1. Sc15TaPt4Pd8Zn4 (R3m): DFT (PBEsol) density of states within about 0.4 eV of the Fermi level 0.771 states/eV per atom
2. P2/c MgWO4(010) on P2/c ZnWO4(010): r2SCAN+rVV10 work of separation 1.54 J/m², shortest distance across 2.14 Å, interface dipole -0.179 eV
3. TaGaCa2O6 (P21/c), mobile electrons: HSE06 + spin-orbit coupling Seebeck coefficient at 600 K (doping 1e+18 per cm³) -732 μV/K, Seebeck coefficient at 600 K (doping 1e+19 per cm³) -534 μV/K, Seebeck coefficient at 600 K (doping 1e+20 per cm³) -340 μV/K, Seebeck coefficient at 600 K (doping 1e+21 per cm³) -166 μV/K
4. ZnNi15Ge4 (P4/mmm): DFT (r2SCAN) states at the Fermi level per eV per atom of its element (Ni 3d) 0.66, states at the Fermi level per eV per atom of its element (Zn 3d) 0.011, states at the Fermi level per eV per atom of its element (Ge 4s) 0.017, states at the Fermi level per eV per atom of its element (Ge 4p) 0.092
5. SnZn8Au6 (R-3): DFT (r2SCAN) states at Fermi level with spin-orbit coupling 0.23 per eV per atom
6. RuTeSe (P213): DFT (r2SCAN) energy above hull 16 meV/atom, cohesive energy 4.14 eV/atom, density 8.51 g/cm³, formation energy with spin-orbit coupling -0.438 eV/atom
7. CsCaICl2 (P4/mmm): hybrid DFT (HSE06) calculated band gap 5.86 eV
8. Ni2TiCa (P4/mmm): DFT (r2SCAN) absorption of a small sphere in water (400 to 700 nm) 18 μm²/μm³, absorption of a small sphere in water (700 to 1350 nm) 6.0 μm²/μm³
9. amorphous Zr2Al2O7, Co on Al's site: hybrid DFT (HSE06) (remark: this method missed its lab check; a learned potential made the glass) standard deviation over sites of the vertical level above valence band (charge +1 to 0) 0.29 eV, standard deviation over sites of the vertical level above valence band (charge 0 to -1) 0.66 eV, standard deviation over sites of the vertical level above valence band (charge -1 to 0) 0.24 eV, standard deviation over sites of the vertical level above valence band (charge -2 to -1) 0.29 eV
10. Mg2KCl5 (Cmcm): DFT (r2SCAN) volume 23.8 Å³/atom
11. lutetium monosilicide (Cmcm): DFT (r2SCAN) interband ε2 (0.5 eV) 7.0, interband ε2 (0.75 eV) 16, interband ε2 (1 eV) 23, interband ε2 (1.25 eV) 16, interband ε2 (1.5 eV) 12, interband ε2 (2 eV) 12
12. Ga8Pt2Rh (C2/m): DFT (r2SCAN) electrons per atom (filled shells, Ga 4p) 2.0, band centre from the Fermi level (filled shells, Ga 4p) -4.21 eV
13. ReSeTe (P3m1), using the CrSeTe cell parameters: HSE03 net magnetic moment 0.75 μB/atom
14. SnHf4S10 (C2/m): PET-OMAD-S+D3(BJ) (machine-learned potential) volume 20.5 Å³/atom
15. Mg2CdO3 (Cmcm): DFT (r2SCAN) formation energy -2.33 eV/atom
16. TiSc3O6 (P-1): r2SCAN+U shifted to the HSE06 gap refractive index at 589 nm (at 17° from c) 2.11, refractive index at 589 nm (at 3° from a) 2.12, refractive index at 589 nm (at 19° from b) 2.16
17. C4SBr4 (Pc): r2SCAN+rVV10 energy above hull 286 meV/atom, cohesive energy 4.17 eV/atom, density 3.36 g/cm³
18. Na2Ni3P2O10H2 (C2/m): r2SCAN+U shear modulus 44 GPa, Young's modulus 115 GPa
19. CoIr2Zr (P4/mmm), (100) in-plane biaxial strain of -3.6%: DFT-LDA volume 13.6 Å³/atom
20. orthorhombic Ca3AsN, N vacancy defect (VN): r2SCAN with HSE06 band edges (remark: further charges may be stable) zero phonon line (hole capture at charge +1) 0.90 eV, relaxation energy (hole capture at charge +1) 0.41 eV, mean phonon energy (hole capture at charge +1) 36 meV, lower bound on the Huang Rhys factor (hole capture at charge +1) 11.5, classical barrier to nonradiative capture (hole capture at charge +1) 0.15 eV, emission peak if radiative (hole capture at charge +1) 0.49 eV
21. NaK2RbI4 (P2/m): DFT (PBEsol) formation energy -1.56 eV/atom
22. amorphous Si48Al32B20 oxide: r2SCAN+rVV10 (remark: a learned potential made the glass) mean Born charge (Al) 2.68 e, mean Born charge (B) 2.18 e, mean Born charge (O) -1.62 e, mean Born charge (Si) 3.18 e
23. V3N (P6322), using the W3N cell parameters: revTPSS density of states within about 0.2 eV of the Fermi level 1.031 states/eV per atom
24. Sr3AlSb3 (Cmce), (001) surface, ending in Sr over 2 Sr: r2SCAN+rVV10 tensile surface stress averaged over directions 0.6 N/m